DFT results

Q: What does DFT (PBEsol) give for Pb3Sn3S3TeSe2 (space group Cm, #8)?
A: The bulk modulus B is 51 GPa.